Formula  Space group  Theory  Result
tetragonal NiAl$_{5}$  P4/mmm  r²SCAN  volume of the conventional unit cell 87.13 Å³; number of formula units Z 1
monoclinic SnGe$_{2}$Se$_{3}$  Cm  PET-OMAD-S (machine-learned potential)  volume of the conventional unit cell (12 atoms) 280.7 Å³; volume per atom 23.39 Å³
orthorhombic ScTi$_{2}$Ir$_{2}$  Cmcm  r²SCAN  volume of the conventional unit cell 320.2 Å³; number of atoms in the cell 20; volume per atom 16.01 Å³
tetragonal CsLiSn$_{4}$Cl$_{10}$  I422  r²SCAN  volume of the conventional unit cell 914.8 Å³; number of formula units Z 2
TiRu3C2N2  I4/mmm  PET-MAD-S 1.6 (machine-learned potential)  volume of the conventional unit cell 157.8 Å³; number of formula units Z 2
monoclinic RbCuTe$_{3}$  C2/c  r²SCAN  volume of the conventional unit cell 660.2 Å³; number of atoms in the cell 20
orthorhombic Cs$_{2}$CdSeS  Ima2  LC-ωPBE+SOC  volume of the conventional unit cell (Z = 4) 725.7 Å³
trigonal GeSiHCl  P3m1  r²SCAN  volume of the conventional unit cell (Z = 1) 89.24 Å³